Calculated properties

B₆PtSc₂ (space group Pbam) / r²SCAN / average interband contribution to Im(ε) in the 800–2500 nm range 35